Calculated properties

MgPt3O6 (Cmmm, No. 65) by r2SCAN -> per cent change in a-axis length for a unit-cell volume change of 1 per cent 0.33, percent change in lattice parameter b per 1% change in volume 0.32, percentage change in lattice constant c for a volume change of 1% 0.35
La3CuSiS7 (P63) by r2SCAN -> per cent change in a-axis length for a unit-cell volume change of 1 per cent 0.32, percentage change in lattice constant c for a volume change of 1% 0.36